r2SCAN predicts that B1 KI has a unit cell volume (8 atoms) of 356.3 Å³. r2SCAN predicts that CoCu₃ (I4/mmm) has a unit-cell volume of 92.23 Å³, a number of formula units Z of 2 and a volume per atom of 11.53 Å³. MACE-MPA-0 (machine-learned potential) predicts that SrAl (P63/mmc) has a unit cell volume (Z = 4) of 293.8 Å³. GFN1-xTB (tight binding) predicts that ZrSi2N4 (P21/m) has a unit cell volume of 179.9 Å³, a number of formula units Z of 2 and a volume per atom of 12.85 Å³. r2SCAN+rVV10 predicts that Rh₅As₂ (P4/nmm) has a volume of the unit cell (Z = 4) of 420.8 Å³. r2SCAN+rVV10 predicts that Ba₃SrB₈O₁₆ (Pnc2) has a volume of the conventional unit cell of 749.8 Å³ and a number of atoms in the cell of 56. PBE predicts that InAuSb₂ (R3m) has a unit cell volume (hexagonal axes, 12 atoms) of 396.4 Å³ and a volume per atom of 33.03 Å³. HSE06 gives SnSi (P2₁) a cell volume of 289.5 Å³ and a number of formula units Z of 6. PBE predicts that Mn₅Pd₁₀In₄Sb (R3̄m) has a volume of the conventional unit cell (hexagonal axes) of 993.6 Å³ and a number of atoms in the cell of 60. PBE gives MnFeCo (I4mm) (remark: doubtful: the cells may be in different spin or electronic states, so their differences needn't come from the stated change) a unit-cell volume of 65.15 Å³ and a number of formula units Z of 2. r2SCAN gives TaH (Cccm) a unit cell volume of 81.60 Å³ and a number of atoms in the cell of 8. revPBE+D3 predicts that defect chalcopyrite HgGa₂S₄ has a cell volume V of 306.3 Å³ and a number of formula units Z of 2. PBEsol predicts that elpasolite Cs₂NaLuCl₆ has a volume of the conventional unit cell (40 atoms) of 1174 Å³. PBEsol gives BaSrAuSb (F4̄3m) a unit-cell volume of 502.0 Å³, a number of formula units Z of 4 and a volume per atom of 31.37 Å³. PBE predicts that Sb₄Se₃Te₃ (C2/m) has a cell volume V of 639.9 Å³, a number of formula units Z of 2 and a volume per atom of 31.99 Å³. r2SCAN predicts that YTiGe (P4/nmm) has a unit cell volume of 126.5 Å³ and a number of formula units Z of 2. r2SCAN+U predicts that VMo2O5 (P-1) has a volume of the unit cell (Z = 2) of 185.3 Å³. PBE predicts that B2 FeRh (Pm-3m) has a volume of the unit cell (2 atoms) of 27.23 Å³. SevenNet-0+D3(BJ) (machine-learned potential) gives In2Ga3AlP6 (P3m1) a cell volume V of 262.2 Å³ and a number of formula units Z of 1. HSE06 gives KCl₃ (R3̄m) a volume of the conventional unit cell (hexagonal axes) of 478.2 Å³ and a number of formula units Z of 3. PBE+D3(BJ) gives TaMoN2Cl2 (P-6m2) a unit cell volume of 84.37 Å³ and a number of formula units Z of 1. r2SCAN+rVV10 predicts that CsKEu₂Sb₂ (P4mm) has a unit cell volume of 259.4 Å³ and a number of atoms in the cell of 6. HSE06+D3 gives ordered Hf₀.₂₅Zr₀.₇₅Br₂ (R3m) a cell volume (hexagonal axes, 36 atoms) of 897.5 Å³ and a volume per atom of 24.93 Å³. r2SCAN gives Zr₂NiCu₃Si₄ (P4̄m2) a conventional cell volume of 140.5 Å³ and a number of atoms in the cell of 10.